First-principles data

Q: What does r2SCAN+rVV10 give for monoclinic C16H10N4O5 in C2/c?
A: The mean Bader basin volume (C) is 8.7 Å³, the mean Bader basin volume (H) is 4.2 Å³, the mean Bader basin volume (O) is 16.2 Å³ and the mean Bader basin volume (N) is 13.3 Å³.

Q: What does r2SCAN+rVV10 give for triclinic C9H10NO12Pr in P-1?
A: The mean Bader basin volume (N) is 12.2 Å³, the mean Bader basin volume (H) is 2.1 Å³, the mean Bader basin volume (Pr) is 16.3 Å³, the mean Bader basin volume (C) is 7.0 Å³ and the mean Bader basin volume (O) is 16.3 Å³.

Task: estimate the r2SCAN+U result for triclinic Fe7O8 in P-1.
Answer: mean Bader basin volume (Fe) 8.7 Å³ and mean Bader basin volume (O) 12.1 Å³

Task: estimate the r2SCAN meta-GGA result for orthorhombic Mg14AlSi in Amm2.
Answer: mean Bader basin volume (Mg) 13.8 Å³, mean Bader basin volume (Al) 47.8 Å³ and mean Bader basin volume (Si) 48.3 Å³

Q: What does r2SCAN+rVV10 give for orthorhombic Ba2SiSe4 in Ama2?
A: The mean Bader basin volume (Ba) is 28.5 Å³, the mean Bader basin volume (Si) is 8.4 Å³ and the mean Bader basin volume (Se) is 38.7 Å³.

Task: estimate the r2SCAN+rVV10 result for triclinic SbS8Cl3 in P-1.
Answer: mean Bader basin volume (Sb) 21.5 Å³, mean Bader basin volume (S) 24.9 Å³ and mean Bader basin volume (Cl) 31.1 Å³

Task: estimate the r2SCAN meta-GGA result for tetragonal CaMgAu2Al in I-4m2.
Answer: mean Bader basin volume (Ca) 14.8 Å³, mean Bader basin volume (Mg) 6.2 Å³, mean Bader basin volume (Au) 36.5 Å³ and mean Bader basin volume (Al) 11.8 Å³

Task: estimate the r2SCAN+rVV10 result for tetragonal CeP2S6 in P42/m.
Answer: mean Bader basin volume (Ce) 18.1 Å³, mean Bader basin volume (P) 10.5 Å³ and mean Bader basin volume (S) 30.5 Å³